First-principles data

We ran r2SCAN on strontium silver selenide (SrAg₂Se₂) (#139) and found that its energy separation between the two highest valence bands is 0.10 eV. When ordered BaTe₀.₇₅S₀.₂₅ (#13) is calculated with r²SCAN+rVV10, the energy separation between the two highest valence bands is 0.00 eV. We ran r2SCAN on K2NiF4-type Ba₂SnO₄ and found that its energy separation between the two highest valence bands is 0.15 eV. When Bi2 Br1 La1 O4 (#123) is calculated with r2SCAN, the energy separation between the two highest valence bands is 0.52 eV. We ran r²SCAN+rVV10 on strontium gallium phosphide (Sr₃GaP₃) (#62) and found that its energy separation between the two highest valence bands is 0.04 eV. When Br1 I1 In1 (#5) is calculated with r²SCAN+rVV10, the energy separation between the two highest valence bands is 0.86 eV. We ran r²SCAN+rVV10 on cesium tin sulfide (Cs₂SnS₄) (#12) and found that its energy separation between the two highest valence bands is 0.36 eV. When Cl6 Rb2 Si1 (#225) is calculated with r²SCAN+rVV10, the energy separation between the two highest valence bands is 0.00 eV. When ordered Rb₀.₅K₁.₅CrO₄ (#164) is calculated with r2SCAN, the energy separation between the two highest valence bands is 0.00 eV. When C₁₀H₂₄Br₃HgN (#2) is calculated with r²SCAN+rVV10, the energy separation between the two highest valence bands is 0.11 eV. We ran r2SCAN on lithium copper selenide (Li₃CuSe₂) (#72) and found that its energy separation between the two highest valence bands is 0.17 eV. We ran r2SCAN on B1 Mg2 O5 Rh1 (#55) and found that its energy separation between the two highest valence bands is 0.00 eV. We ran r²SCAN+rVV10 on lithium copper iodide (LiCuI₂) (#122) and found that its energy separation between the two highest valence bands is 0.00 eV. When Ge1 N2 O1 Si1 (#4) is calculated with r2SCAN, the energy separation between the two highest valence bands is 0.11 eV. We ran r2SCAN on BiSc2SbO8 (Cmmm) and found that its energy separation between the two highest valence bands is 0.55 eV. When Br1 I1 Sn1 (#156) is calculated with r²SCAN+rVV10, the energy separation between the two highest valence bands is 1.09 eV.